monoclinic Cl1 La3 O8 Si2 (space group C2/c) was studied in r2SCAN, where its avg. on-site spring constant k of La equals 176 N/m, its avg. on-site spring constant k of Si equals 753 N/m, its avg. on-site spring constant k of O equals 262 N/m and its avg. on-site spring constant k of Cl equals 62 N/m. monoclinic Na1 O5 Pa1 Ti1 (space group C2/c) was studied in r2SCAN, where its shortest Ti–O bond length equals 1.81 Å, its shortest Pa–O bond length equals 2.13 Å and its shortest Na–O bond length equals 2.30 Å. Within r2SCAN, trigonal Nd2 O2 S1 (space group P-3m1) is found to have a basal-plane hole effective mass of 1.0 m0 and a hole effective mass along [001] of 3.4 m0. Within r2SCAN shifted to the HSE06 gap, orthorhombic N3 W1 Y1 (space group Pmc21) is found to have an index of refraction for a-polarized light (589 nm) of 3.01, a n (E ∥ b, λ = 589 nm) of 3.11 and a refractive index along the c axis at 589 nm of 2.83. Within r2SCAN+rVV10, orthorhombic RbO(001)/cubic GaAs(100) is found to have a work of interfacial separation of 0.349 J/m2, a shortest interfacial contact distance of 3.65 Å and an interface dipole of -2.50 eV. monoclinic Y3CmS6 (space group P21/m) was studied in r2SCAN, where its electron effective mass along the b axis equals 0.44 m0, its electron effective mass in a direction tilted 9 degrees from the perpendicular to the ab plane equals 1.1 m0 and its electron effective mass at 9° from the a axis equals 2.0 m0. Within r2SCAN, Sr5Pd2Au2 (space group Cmce) is found to have a Pd 4d electron count per atom (filled states) of 9.7, an occupied Pd 4d band center relative to the Fermi level of -2.65 eV, an Au 5d electron count per atom (filled states) of 9.9 and an occupied Au 5d band center relative to the Fermi level of -4.75 eV. Within r2SCAN + SOC, holes in Mg2B24C (space group P-4n2) is found to have a thermopower S with 1e+18 carriers/cm³ at 300 K of 606 uV/K, a thermopower S with 1e+19 carriers/cm³ at 300 K of 410 uV/K, a thermopower S with 1e+20 carriers/cm³ at 300 K of 227 uV/K and a thermopower S with 1e+21 carriers/cm³ at 300 K of 72 uV/K. orthorhombic Cd2 Mg1 S1 Se2 (space group Cmc21) was studied in HSE06, where its cell volume per atom equals 26.8 Å³ per atom. Within PBEsol+U+D3(BJ)-ATM, LuScCu2O2Se2 (space group P4mm) is found to have an arithmetic mean of the Voigt and Reuss shear moduli of 44.71 GPa, a VRH Young's modulus of 117.5 GPa, an elastic stiffness constant C11 of 208.4 GPa, an elastic stiffness constant C12 of 70.14 GPa and an elastic stiffness constant C13 of 66.73 GPa. Immm LiC(101) on Cm B4C(010) was studied in r2SCAN+rVV10 with HSE06 band edges, where its valence-band offset (LiC minus B4C) equals -1.96 eV and its conduction-band offset (LiC minus B4C) equals -1.10 eV. tetragonal Ag1 B1 Ge1 S4 (space group I-4) was studied in DD-RSH-CAM, where its calculated Eg equals 3.52 eV. Pr2PdGeRu2O12 (space group P312) was studied in HSE06 (remark: 4f levels left out), where its calculated Eg equals 2.35 eV. Within r2SCAN+rVV10 with HSE06 band edges, I4/mmm Cs2HgO2(001) on P4/nmm BaHCl(001), fit 2 is found to have a valence-band offset (Cs2HgO2 minus BaHCl) of 2.37 eV and a conduction-band offset (Cs2HgO2 minus BaHCl) of 1.34 eV. Within r2SCAN, cubic O8 Sn1 Zr3 (space group P-43m) is found to have a largest component of the Pockels tensor of 3.55 pm/V, a maximum n³r of 39.7 pm/V, a largest electro-optic n³r normalised to the permittivity along the field of 1.12 pm/V and a refractive index of 2.237. Ta2Ru (space group P4/mmm) was studied in HSE06, where its DOS within ~0.2 eV of EF equals 0.376 states/eV per atom. Within r2SCAN, FrCaAsO4 (space group P21/m) is found to have a shortest As–O bond length of 1.69 Å, a shortest Ca–O bond length of 2.35 Å and a shortest Fr–O bond length of 2.99 Å. Ti3Zn (space group I4/mmm) was studied in HSE06, where its ΔHf equals -0.05 eV/atom. Within r2SCAN, orthorhombic Au4 La3 Zn4 (space group Immm) is found to have a g(EF) of 0.55 per eV per atom. La5Si3C (space group P63/mcm) was studied in r2SCAN, where its reflection dip wavelength λ_dip equals 690 nm and its dip reflectance equals 42 %. Within r2SCAN, hexagonal In3 Ni2 Ti3 (space group P-62m) is found to have a total magnetic moment per atom of 0.24 Bohr magnetons per atom. Within r2SCAN, Co2Sc3B2N3 (space group I4/mmm) is found to have a total magnetic moment per atom of 0.03 Bohr magnetons per atom. orthorhombic Au2 Cs1 F8 Li1 (space group Imm2) was studied in HISS+SOC, where its calculated Eg equals 5.35 eV. Within PBEsol, Ca2SbBr (space group R-3m) is found to have a ΔHf of -1.44 eV/atom. an orthorhombic Co1 Ga5 Sc3(102) slab (space group Amm2) was studied in r2SCAN, where its specific surface energy equals 1.36 J/m2. Within r2SCAN, tetragonal F4 Pd1 Sr1 (space group I4/mcm) is found to have an electron Fröhlich parameter αe of 5.85 and an average LO phonon energy of 40 meV. orthorhombic Al2 In1 Y6 Zn3 (space group Immm) was studied in PBEsol, where its calculated Eg equals 0.00 eV. rhombohedral LaNiO3 (uniaxial strain ε = -1.2% along [1-100]) was studied in optB88-vdW (remark: doubtful: the differences between the cells may be largely numerical noise or rounding), where its DOS within ~0.2 eV of EF equals 0.320 states/eV per atom. Within r2SCAN shifted to the HSE06 gap, rhombohedral Br1 Cu1 O2 Sr2 (space group R-3m) is found to have an ordinary index no at 589 nm (E ⊥ c) of 1.91 and a refractive index along the c axis at 589 nm of 1.84. Within r2SCAN+U, monoclinic Ba1 Fe4 Lu1 O7 (space group P21) is found to have an effective valence band density of states (300 K) of 1.4e+21 cm^-3, an E(VB) − E(VB−1) in the spin channel of the valence-band maximum of 0.00 eV and an energy spacing ΔE between the α- and β-spin valence-band tops of 0.09 eV. Within phonons alone in r2SCAN, at 300 K, hexagonal Ca2 P3 Pd6 (space group P-62m) is found to have an electronic mean free path ℓ at T = 300 K from r²SCAN, with any spin–orbit coupling correction included of 11.6 nm and a r2SCAN electron-phonon resistivity at 300 K, SOC-corrected where applicable of 26.56 μΩ-cm. Within r2SCAN+U+rVV10, trigonal Bi1 Cl6 Ni1 Rb1 (space group P312) is found to have a basal-plane hole effective mass of 18 m0 and a hole effective mass along [001] of 23 m0.